First-principles data

[r²SCAN+rVV10] Tl2CeSmS4 (space group P2/m): site moments without the 4f moments of Sm (Ce) = 0.99 μB